Calculated properties

CoSbS₃ [Pnma, No. 62], substitutional fluorine impurity at the sulfur site, Wyckoff position 4c at (0.28, 0.25, 0.21) / r2SCAN with HSE06 band edges / number of singly occupied orbitals in the +1 charge state 0.00 / number of singly occupied orbitals in the 0 charge state 1 / number of singly occupied orbitals in the -1 charge state 0.00
IrPTe [Pbca, No. 61], iridium-site vacancy / r2SCAN with HSE06 band edges (remark: further charges may be stable) / number of singly occupied orbitals in the +2 charge state 1 / number of singly occupied orbitals in the +1 charge state 0.00 / number of singly occupied orbitals in the 0 charge state 1 / number of singly occupied orbitals in the -2 charge state 1 / number of singly occupied orbitals in the -3 charge state 0.00
wurtzite aluminium nitride [P6₃mc, No. 186], substitutional ruthenium impurity at the aluminum site / r2SCAN with HSE06 band edges / number of singly occupied orbitals in the +3 charge state 2 / number of singly occupied orbitals in the +2 charge state 1 / number of singly occupied orbitals in the +1 charge state 0.00 / number of singly occupied orbitals in the 0 charge state 1 / number of singly occupied orbitals in the -1 charge state 2 / number of singly occupied orbitals in the -2 charge state 3
LiBa2ReN4 [P21/m], Re vacancy / r2SCAN with HSE06 band edges / number of singly occupied orbitals in the +3 charge state 2 / number of singly occupied orbitals in the +2 charge state 1 / number of singly occupied orbitals in the +1 charge state 0.00
zircon-type yttrium orthoarsenate [I4₁/amd, No. 141], substitutional nitrogen impurity at the oxygen site / r2SCAN with HSE06 band edges / number of singly occupied orbitals in the +1 charge state 2 / number of singly occupied orbitals in the 0 charge state 1 / number of singly occupied orbitals in the -1 charge state 0.00
Ruddlesden-Popper dibarium stannate [I4/mmm, No. 139], barium on the tin site / r2SCAN with HSE06 band edges / number of singly occupied orbitals in the -1 charge state 1 / number of singly occupied orbitals in the -2 charge state 0.00
Y3ONS2 [C2/m], Y vacancy, site 4i at 0.2 0 0.67 / r2SCAN with HSE06 band edges / number of singly occupied orbitals in the -3 charge state 0.00
YBiO₃ [R3c, No. 161], substitutional fluorine impurity at the oxygen site / r2SCAN with HSE06 band edges (remark: further charges may be stable) / number of singly occupied orbitals in the +1 charge state 0.00 / number of singly occupied orbitals in the 0 charge state 1
Sr₄AlNbO₈ [P2₁/c, No. 14], substitutional nickel impurity at the niobium site / r2SCAN with HSE06 band edges / number of singly occupied orbitals in the +1 charge state 0.00 / number of singly occupied orbitals in the 0 charge state 1 / number of singly occupied orbitals in the -1 charge state 0.00 / number of singly occupied orbitals in the -2 charge state 1 / number of singly occupied orbitals in the -3 charge state 2
lead zirconate titanate 50/50 [R3m, No. 160], substitutional iron impurity at the titanium site / r2SCAN with HSE06 band edges (remark: further charges may be stable) / number of singly occupied orbitals in the +1 charge state 3 / number of singly occupied orbitals in the -1 charge state 5 / number of singly occupied orbitals in the -2 charge state 4
Mg₂Si₂AsP₃ [C2, No. 5], substitutional oxygen impurity at the arsenic site / r2SCAN with HSE06 band edges / number of singly occupied orbitals in the +1 charge state 0.00 / number of singly occupied orbitals in the 0 charge state 1 / number of singly occupied orbitals in the -1 charge state 0.00
BaSbO₂Cl [Cmcm, No. 63], substitutional iron impurity at the antimony site / r2SCAN with HSE06 band edges / number of singly occupied orbitals in the +1 charge state 4 / number of singly occupied orbitals in the 0 charge state 3 / number of singly occupied orbitals in the -1 charge state 4
CsRb₂CdH₅ [I4/mcm, No. 140], rubidium on the cadmium site / r2SCAN with HSE06 band edges / number of singly occupied orbitals in the +3 charge state 0.00 / number of singly occupied orbitals in the +1 charge state 0.00 / number of singly occupied orbitals in the 0 charge state 1 / number of singly occupied orbitals in the -1 charge state 0.00
SrCaSe₂ [P4/nmm, No. 129], substitutional nitrogen impurity at the selenium site, Wyckoff position 2c at (0.25, 0.25, 0.87) / r2SCAN+rVV10 with HSE06 band edges (remark: further charges may be stable) / number of singly occupied orbitals in the +2 charge state 1 / number of singly occupied orbitals in the 0 charge state 1 / number of singly occupied orbitals in the -1 charge state 0.00
AgGaSiS4 [I-4], Ni on Ga's site / r2SCAN with HSE06 band edges (remark: further charges may be stable) / number of singly occupied orbitals in the +1 charge state 4 / number of singly occupied orbitals in the 0 charge state 3 / number of singly occupied orbitals in the -1 charge state 2 / number of singly occupied orbitals in the -2 charge state 1
YInF6 [Fm-3m], In on Y's site / r2SCAN with HSE06 band edges / number of singly occupied orbitals in the 0 charge state 0.00 / number of singly occupied orbitals in the -1 charge state 1
Zn2SnSe4 [I-4], Sb on Sn's site / r2SCAN+rVV10 with HSE06 band edges / number of singly occupied orbitals in the +1 charge state 0.00 / number of singly occupied orbitals in the 0 charge state 1 / number of singly occupied orbitals in the -1 charge state 0.00
clinopyroxene CaZnGe2O6 [C2/c], F on O's site, site 8f at 0.14 0.26 0.66 / r2SCAN with HSE06 band edges / number of singly occupied orbitals in the +1 charge state 0.00 / number of singly occupied orbitals in the 0 charge state 1 / number of singly occupied orbitals in the -1 charge state 0.00
indium orthovanadate-III, interstitial vanadium / r2SCAN with HSE06 band edges / number of singly occupied orbitals in the +5 charge state 0.00 / number of singly occupied orbitals in the +4 charge state 1 / number of singly occupied orbitals in the +2 charge state 1 / number of singly occupied orbitals in the +1 charge state 4
β-cadmium diphosphide, substitutional sulfur impurity at the phosphorus site, Wyckoff 8b, (x, y, z) = (0.02, 0.02, 0.63) / r2SCAN with HSE06 band edges / number of singly occupied orbitals in the +1 charge state 0.00 / number of singly occupied orbitals in the 0 charge state 1 / number of singly occupied orbitals in the -1 charge state 0.00
KAu(IO3)4 [C2], K vacancy / r2SCAN with HSE06 band edges (remark: further charges may be stable) / number of singly occupied orbitals in the 0 charge state 1 / number of singly occupied orbitals in the -1 charge state 0.00
GaAl₂Sb₃ [Cc, No. 9], aluminum-site vacancy, Wyck. 4a, frac. coords. 0.0 0.42 1.0 / r2SCAN+rVV10 with HSE06 band edges (remark: further charges may be stable) / number of singly occupied orbitals in the +1 charge state 0.00 / number of singly occupied orbitals in the -1 charge state 0.00 / number of singly occupied orbitals in the -2 charge state 1 / number of singly occupied orbitals in the -3 charge state 0.00
MgCd₄Te₅ [I4̄m2, No. 119], interstitial cadmium / r2SCAN+rVV10 with HSE06 band edges (remark: further charges may be stable) / number of singly occupied orbitals in the +2 charge state 0.00 / number of singly occupied orbitals in the +1 charge state 1 / number of singly occupied orbitals in the 0 charge state 0.00
ferroelectric lithium metatantalate, interstitial lithium / r2SCAN with HSE06 band edges (remark: further charges may be stable) / number of singly occupied orbitals in the +1 charge state 0.00 / number of singly occupied orbitals in the 0 charge state 1